Computed values

formula & symmetry & theory & result \\
\hline
Pd₅Ca & P6/mmm & RPBE & unit-cell volume (6 atoms) 113.9 Å³ \\
CdMgTeS & Cm & PET-MAD-S 1.6+D3(BJ) (machine-learned potential) & conventional cell volume 679.6 Å³; number of atoms in the cell 24 \\
NbRuSr₂O₆ & P2₁/c & DFT (r2SCAN) & volume of the conventional unit cell 251.2 Å³; number of atoms in the cell 20; volume per atom 12.56 Å³ \\
rock-salt MgSe & Fm-3m & RPBE+D3+SOC & unit cell volume (Z = 4) 164.0 Å³; volume per atom 20.50 Å³ \\
TlPd₃ & Pm-3m & DFT (r2SCAN) & cell volume 66.24 Å³; number of formula units Z 1 \\
GeIn₂STe₃ & R3m & DFT (LDA) & unit cell volume (hexagonal axes, 21 atoms) 553.5 Å³; volume per atom 26.36 Å³ \\
Cr₃Ho₃B₇P & Pmm2 & DFT (PBE) & cell volume V (Z = 1) 165.3 Å³ \\
NiSr₂BaSi₂O₈ & P-3m1 & MACE-MPA-0 (machine-learned potential) & volume of the unit cell (Z = 1) 188.9 Å³ \\
1T-HfS2 & P-3m1 & DFT (LDA) & cell volume (3 atoms) 62.19 Å³ \\
AlLi₂BSe₄ & I-4 & DFT (PBEsol) & volume of the unit cell 323.7 Å³; number of formula units Z 2 \\
FeZrH₂ & Cmmm & DFT (PBEsol) & unit cell volume (Z = 4) 136.9 Å³; volume per atom 8.556 Å³ \\
GaMo₂TiC₂ & P6₃/mmc & DFT (PBEsol) & unit cell volume 141.7 Å³; number of atoms in the cell 12 \\
Cd₄SeS₃ & P-43m & DFT (r2SCAN) & volume of the conventional unit cell 210.3 Å³; number of atoms in the cell 8 \\
SnAlMg₄ & P4/mmm & vdW-DF2 & conventional cell volume (6 atoms) 160.8 Å³ \\
Cu₃Sb & P-3 & DFT (r2SCAN) & cell volume 197.4 Å³; number of formula units Z 3 \\
UBaO₄ & R-3m & DFT (r2SCAN) & conventional cell volume (hexagonal axes) 269.5 Å³; number of atoms in the cell 18 \\
CoRu₃ & P-6m2 & DFT (PBEsol) & unit cell volume 50.69 Å³; number of atoms in the cell 4 \\
Ti₇Sr₂Ba₄Rb₂O₂₀Cl₂ & Fmm2 & r²SCAN+rVV10 & unit-cell volume 2065 Å³; number of atoms in the cell 148; volume per atom 13.95 Å³ \\
ZnCoZr₆ & Pm-3 & SevenNet-0 (machine-learned potential) & unit cell volume (Z = 1) 161.3 Å³; volume per atom 20.16 Å³ \\
ThCo₂NaN₂ & P-4m2 & DFT (r2SCAN) & unit cell volume (Z = 1) 92.52 Å³ \\
FeCoCa₂O₅ & Pmc2₁ & DFT (r2SCAN) & volume of the conventional unit cell 223.6 Å³; number of formula units Z 2 \\
Cd₅Mg₃O₈ & Pm & DFT (LDA) & unit cell volume (16 atoms) 225.8 Å³ \\
TiZr₃O₈ & Cmmm & BEEF-vdW & unit cell volume 301.3 Å³; number of atoms in the cell 24 \\
AsSb & P2₁/m & r²SCAN+rVV10 & unit-cell volume 119.2 Å³; number of atoms in the cell 4 \\